| Formula | Symmetry | Method | Result |
|---|---|---|---|
| cubic BaCaYNbO6 | F-43m | DFT (PBE) | cell volume 598.0 Å³; number of formula units Z 4; volume per atom 14.95 Å³ |
| anatase-type SnO2 | I41/amd | DFT (r2SCAN) | unit-cell volume (12 atoms) 163.2 Å³; volume per atom 13.60 Å³ |
| trigonal Zr6CN5 | P-3m1 | WC | volume of the unit cell (Z = 1) 145.0 Å³ |
| δ-WN | P-6m2 | MACE-MPA-0 (machine-learned potential) | unit-cell volume (Z = 1) 19.68 Å³ |
| monoclinic Cu2CdSiSTe3 | Cm | PET-OMat-S (machine-learned potential) | unit cell volume (16 atoms) 417.7 Å³ |
| cubic Pt9As6Te2 | Fm-3m | r2SCAN+rVV10 | volume of the conventional unit cell (68 atoms) 1417 Å³ |
| tetragonal thallium rhenium oxide (TlReO4) | I41/amd | DFT (r2SCAN) | conventional cell volume 457.9 Å³; number of atoms in the cell 24 |
| tetragonal tungsten molybdenum ruthenium oxide (WMoRuO9) | P4mm | DFT (PBEsol) | cell volume V (Z = 1) 160.9 Å³ |
| tetragonal rubidium magnesium aluminum fluoride (RbMgAlF6) | P4mm | hybrid DFT (HSE06) | cell volume 127.4 Å³; number of atoms in the cell 9 |
| tetragonal Ta-W-Ru compound TaWRu6 | P4/mmm | PET-OMat-S (machine-learned potential) | unit cell volume (8 atoms) 116.7 Å³ |
| tetragonal barium aluminum niobium oxide (Ba2AlNbO6) | P4/mmm | DFT (r2SCAN) | unit cell volume (Z = 1) 128.7 Å³ |
| Cs2AlF5 | P4/mmm | sX-LDA | cell volume (8 atoms) 151.9 Å³; volume per atom 18.98 Å³ |
| trigonal barium cadmium phosphide (BaCd2P2) | P-3m1 | MACE-MPA-0 (machine-learned potential) | unit-cell volume (Z = 1) 130.9 Å³; volume per atom 26.18 Å³ |
| tetragonal lanthanum rhodium silicide (LaRh2Si2) | I4/mmm | DFT (PBEsol) | conventional cell volume 171.4 Å³; number of atoms in the cell 10; volume per atom 17.14 Å³ |
| rhombohedral BaSrTeSe | R3m | r2SCAN+rVV10 | unit cell volume (hexagonal axes) 437.6 Å³; number of formula units Z 3; volume per atom 36.47 Å³ |
| CoZrSe2I2 | P-3m1 | r2SCAN+rVV10 | volume of the conventional unit cell (6 atoms) 166.7 Å³ |
| monoclinic strontium thorium vanadium oxide (SrThV2O8) | P21/c | r2SCAN+U | unit cell volume (Z = 4) 659.0 Å³ |
| trigonal Ta2V2CN3 | P3m1 | DFT (PBE) | unit cell volume (8 atoms) 78.77 Å³ |
| PbCoCu2O4 | P4/mmm | hybrid DFT (HSE06) | unit-cell volume (8 atoms) 109.7 Å³ |
| Cd2Ru3O8 | C2/m | MACE-MPA-0 (machine-learned potential) | unit-cell volume (Z = 2) 328.6 Å³ |
| tetragonal Ti-Nb-Cu compound TiNb3Cu2 | P4mm | DFT (r2SCAN) | cell volume V (Z = 1) 94.80 Å³ |
| hexagonal erbium rhenium silicide (ErReSi3) | P63/mmc | DFT (r2SCAN) | volume of the unit cell 169.4 Å³; number of atoms in the cell 10 |
| SmPd2Al3 | P6/mmm | PBE+D3 | unit cell volume (6 atoms) 104.8 Å³ |
| tetragonal Hf-Mo-Ru compound Hf5MoRu4 | P4/mmm | DFT (r2SCAN) | cell volume V 171.2 Å³; number of formula units Z 1 |
| monoclinic RbLiCu2(SO4)2(OH)·H2O | Cm | DFT (r2SCAN) | cell volume 448.4 Å³; number of atoms in the cell 38 |
| Sn2GeSi | C2 | PET-OMat-S (machine-learned potential) | unit cell volume 457.6 Å³; number of formula units Z 4 |
| normal spinel CoGa2O4 | - | r2SCAN+U | unit cell volume (Z = 8) 583.0 Å³ |
| Rb2TiCl4F2 | C2/m | r2SCAN+rVV10 | volume of the unit cell (18 atoms) 440.6 Å³ |
| orthorhombic calcium gallium sulfide (CaGa2S4) | Cccm | DFT (r2SCAN) | unit cell volume 621.0 Å³; number of atoms in the cell 28 |
| 2H-SiC | P63mc | MACE-MPA-0 (machine-learned potential) | unit cell volume 42.48 Å³; number of atoms in the cell 4 |
| B1 LaSb | - | DFT (PBE) | unit cell volume (Z = 4) 280.5 Å³; volume per atom 35.06 Å³ |
| NaAlS2 | Pna21 | DFT (PBE) | volume of the conventional unit cell (Z = 4) 377.6 Å³ |